DFT results

Within r2SCAN+rVV10, SiB:H glass (27 at.% Si, 36 at.% B and 37 at.% H, 2.069 g/cm3) (remark: a learned potential made the glass) is found to have a P of 7.2 GPa.

amorphous C72B28 at 2.901 g/cm³ was studied in r2SCAN+rVV10 (remark: a learned potential made the glass), where its P equals 9.5 GPa.

Within r2SCAN+rVV10, C:H glass (81 at.% C and 19 at.% H, 2.298 g/cm3) (remark: a learned potential made the glass) is found to have a P of 3.3 GPa.